DFT results

When RuAl7 [#10] is calculated with hybrid DFT (HSE06), the lowest optical phonon at the zone centre (negative if imaginary) is 99.72 cm⁻¹.

When Fe2PtMn2Ni2 [C2/m] is calculated with MACE-MPA-0 (machine-learned potential), the lowest optical phonon at the zone centre (negative if imaginary) is 114.8 cm⁻¹.

When ScTiZr6Cu4 [#107] (biaxial ε∥ = +2.4%, (001) plane) is calculated with DFT (PBEsol), the lowest optical phonon at the zone centre (negative if imaginary) is 68.53 cm⁻¹.

When B27 iron monoboride is calculated with hybrid DFT (HSE06) (remark: doubtful), the lowest optical phonon at the zone centre (negative if imaginary) is 184.5 cm⁻¹.

We ran DFT-LDA on CaCd2ZnSe4 [#160] and found that its lowest optical phonon at the zone centre (negative if imaginary) is 12.35 cm⁻¹.

We ran hybrid DFT (HSE06) on Fe3GaAl2 [P4/mmm] (remark: doubtful: it relaxed to a cell whose proportions differ from the given one's by over 8%) and found that its lowest optical phonon at the zone centre (negative if imaginary) is 111.7 cm⁻¹.

We ran HSE12 on NbCu3 [#221] and found that its lowest optical phonon at the zone centre (negative if imaginary) is 64.31 cm⁻¹.

When B20 nickel monosilicide (under uniaxial strain of -2.4% in the [001] direction) is calculated with hybrid DFT (HSE06), the lowest optical phonon at the zone centre (negative if imaginary) is 73.64 cm⁻¹.